DFT results

1. In7AsSb6 (I-4m2): PET-OMAD-S (machine-learned potential) E_form -0.09 eV per atom
2. Cu4O(SeO3)3 (P-1): r²SCAN+U E_form -0.88 eV per atom
3. TiCrNi14 (P4/mmm): r²SCAN E_form -0.08 eV per atom
4. BaPd (Pnma): r²SCAN E_form -0.56 eV per atom